First-principles data

r²SCAN gives Ni₃RhAl₄ (P4/mmm, #123) a color coordinate L* of 69, an a* coordinate in CIELAB color space of 4 and a metric chroma C*ab of 4.

r²SCAN gives BaIr₂GaGe (I4mm, #107) a color coordinate L* of 71, an a* coordinate in CIELAB color space of 3, a color parameter b* of 2 and a metric chroma C*ab of 3.

r²SCAN predicts that Nb₂Pd₃ (I4/mmm, #139) has a color coordinate L* of 83, an a* coordinate in CIELAB color space of 1, a color parameter b* of 9 and a metric chroma C*ab of 9.

r²SCAN predicts that MgNbNiIr (F4̄3m, #216) has a color coordinate L* of 76, an a* coordinate in CIELAB color space of 2, a color parameter b* of -2 and a metric chroma C*ab of 3.

r²SCAN gives ErRuGe (Pnma) a color coordinate L* of 74, an a* coordinate in CIELAB color space of 1, a color parameter b* of 1 and a metric chroma C*ab of 2.

r²SCAN gives Ca₂Mg₃In₂ (C2/m, #12) a color coordinate L* of 85, an a* coordinate in CIELAB color space of 0.00, a color parameter b* of 3 and a metric chroma C*ab of 3.

r²SCAN predicts that Sr₂Pd₂Pt (Immm, #71) has a color coordinate L* of 72, an a* coordinate in CIELAB color space of -1, a color parameter b* of -3 and a metric chroma C*ab of 3.

r²SCAN gives Pd₄CuAu₄ (I4/mmm, #139) a color coordinate L* of 81, an a* coordinate in CIELAB color space of 1, a color parameter b* of 6 and a metric chroma C*ab of 6.

r²SCAN gives HfPtCu (I4mm) a color coordinate L* of 71, an a* coordinate in CIELAB color space of -3, a color parameter b* of 0.00 and a metric chroma C*ab of 3.

r2SCAN+rVV10 predicts that Pt₂GaSe₃ (P3̄m1, #164) has a color coordinate L* of 76, an a* coordinate in CIELAB color space of 2, a color parameter b* of -2 and a metric chroma C*ab of 3.

r²SCAN predicts that TiNb5Ru10B4 (P4/m) has a color coordinate L* of 81, an a* coordinate in CIELAB color space of -1, a color parameter b* of 0.00 and a metric chroma C*ab of 1.

r²SCAN gives Pd₃CuAg₂ (Cmmm, #65) a color coordinate L* of 81, an a* coordinate in CIELAB color space of 1, a color parameter b* of 7 and a metric chroma C*ab of 7.

r²SCAN gives SrMg₂Cu₂ (I4/mmm, #139) a color coordinate L* of 91, an a* coordinate in CIELAB color space of -3, a color parameter b* of 13 and a metric chroma C*ab of 13.

r²SCAN predicts that ordered Hf₀.₅Ti₀.₅Fe (Fm3̄m, #225) has a color coordinate L* of 80, an a* coordinate in CIELAB color space of 2, a color parameter b* of -1 and a metric chroma C*ab of 2.

r2SCAN+rVV10 predicts that BaSn₂Sb₂ (I4/mmm, #139) has a color coordinate L* of 78, an a* coordinate in CIELAB color space of 1, a color parameter b* of -2 and a metric chroma C*ab of 2.

r²SCAN predicts that AcMg2Pt (Cmcm) has a color coordinate L* of 81, an a* coordinate in CIELAB color space of -3, a color parameter b* of 0.00 and a metric chroma C*ab of 3.

r²SCAN predicts that La4Pt2O (I4/mmm) has a color coordinate L* of 74, an a* coordinate in CIELAB color space of -4, a color parameter b* of 18 and a metric chroma C*ab of 19.

r2SCAN+rVV10 predicts that Sr₂Ca₄Bi₃F₂ (I4/mmm, #139) has a color coordinate L* of 62, an a* coordinate in CIELAB color space of -5, a color parameter b* of -7 and a metric chroma C*ab of 8.

r²SCAN predicts that Hf₃Rh₂Ir (P3̄m1, #164) has a color coordinate L* of 68, an a* coordinate in CIELAB color space of 17, a color parameter b* of 8 and a metric chroma C*ab of 19.

r²SCAN predicts that GaAlGe (F4̄3m, #216) has a color coordinate L* of 96, an a* coordinate in CIELAB color space of -1, a color parameter b* of 1 and a metric chroma C*ab of 2.

r²SCAN predicts that Mg5Au4Al4 (I4/m) has a color coordinate L* of 90, an a* coordinate in CIELAB color space of 0.00, a color parameter b* of 1 and a metric chroma C*ab of 1.

r²SCAN predicts that MgAgAu₂ (Fm3̄m, #225) has a color coordinate L* of 93, an a* coordinate in CIELAB color space of 0.00, a color parameter b* of 0.00 and a metric chroma C*ab of 1.

r2SCAN+rVV10 predicts that YbGa₂Se₄ (Cccm, #66) has a color coordinate L* of 56, an a* coordinate in CIELAB color space of 0.00, a color parameter b* of -4 and a metric chroma C*ab of 4.

r²SCAN gives RhPt2Ge3 (R-3c) a color coordinate L* of 79, an a* coordinate in CIELAB color space of 2, a color parameter b* of 1 and a metric chroma C*ab of 2.

r²SCAN predicts that Sr2Ag4AuGa3 (P-4m2) has a color coordinate L* of 88, an a* coordinate in CIELAB color space of -1, a color parameter b* of 5 and a metric chroma C*ab of 5.

r²SCAN predicts that BaAg2SnGe (I4mm) has a color coordinate L* of 72, an a* coordinate in CIELAB color space of 1, a color parameter b* of -4 and a metric chroma C*ab of 4.

r²SCAN predicts that HfCrGe (I4/mmm, #139) has a color coordinate L* of 75, an a* coordinate in CIELAB color space of 5, a color parameter b* of 4 and a metric chroma C*ab of 6.

r²SCAN predicts that Mg12AuIn3 (P4/mmm) has a color coordinate L* of 93, an a* coordinate in CIELAB color space of 2, a color parameter b* of 2 and a metric chroma C*ab of 2.

r²SCAN gives Sc₃ZnN (Imma, #74) a color coordinate L* of 74, an a* coordinate in CIELAB color space of -2, a color parameter b* of 1 and a metric chroma C*ab of 2.

r²SCAN predicts that ScRuH (Pmma, #51) has a color coordinate L* of 75, an a* coordinate in CIELAB color space of 2, a color parameter b* of 4 and a metric chroma C*ab of 4.

r²SCAN gives ScPtP (P2₁/m, #11) a color coordinate L* of 75, an a* coordinate in CIELAB color space of 0.00, a color parameter b* of 1 and a metric chroma C*ab of 1.

r²SCAN gives Hf₃ZnO (Cmcm, #63) a color coordinate L* of 74, an a* coordinate in CIELAB color space of 1, a color parameter b* of 0.00 and a metric chroma C*ab of 1.